DFT results

[DFT (r2SCAN)] TiAlSb (I4/mmm): resistivity times mean free path along worst axis = 67.7 ×10⁻¹⁶ Ω m²
[DFT (r2SCAN)] monoclinic SrMgZn (P21/c): resistivity times mean free path along worst axis = 30.1 ×10⁻¹⁶ Ω m²
[r²SCAN+U] trigonal BaLa2Mn3O9 (P-3c1): resistivity times mean free path along worst axis = 76.1 ×10⁻¹⁶ Ω m², spin polarisation of current = 100 %
[DFT (r2SCAN)] hexagonal Zr6CrIn2 (P-62m): resistivity times mean free path along worst axis = 55.9 ×10⁻¹⁶ Ω m²
[DFT (r2SCAN)] trigonal Y3P2Se (P-3m1): resistivity times mean free path along worst axis = 56.7 ×10⁻¹⁶ Ω m²
[DFT (r2SCAN)] Mn2NiPd6 (Fmmm): resistivity times mean free path along worst axis = 17.9 ×10⁻¹⁶ Ω m²
[DFT (r2SCAN)] Zr2Ru12P7 (P-6): resistivity times mean free path along worst axis = 221 ×10⁻¹⁶ Ω m²
[DFT (r2SCAN)] Y2SiB3 (Fmmm): resistivity times mean free path along worst axis = 20.1 ×10⁻¹⁶ Ω m²
[DFT (r2SCAN)] monoclinic ZrAu6Zn (C2/m): resistivity times mean free path along worst axis = 28.8 ×10⁻¹⁶ Ω m²
[DFT (r2SCAN)] In3Sn (Immm): resistivity times mean free path along worst axis = 10.3 ×10⁻¹⁶ Ω m²
[DFT (r2SCAN)] monoclinic CoSbTe (P2/m): resistivity times mean free path along worst axis = 95.3 ×10⁻¹⁶ Ω m², spin polarisation of current = 37 %
[DFT (r2SCAN)] Cu2Au7Ga2 (C2/m): resistivity times mean free path along worst axis = 13.0 ×10⁻¹⁶ Ω m²
[r²SCAN+U] triclinic SrCu2GaF8 (P-1): resistivity times mean free path along worst axis = 495 ×10⁻¹⁶ Ω m², spin polarisation of current = -100 %
[DFT (r2SCAN)] tetragonal Y2Ir5InSi2 (P4/mbm): resistivity times mean free path along worst axis = 72.9 ×10⁻¹⁶ Ω m²
[DFT (r2SCAN)] tetragonal NiPd5Se (P4/mmm): resistivity times mean free path along worst axis = 27.3 ×10⁻¹⁶ Ω m²
[DFT (r2SCAN)] Cu2SbSe4 (P-42m): resistivity times mean free path along worst axis = 20.2 ×10⁻¹⁶ Ω m²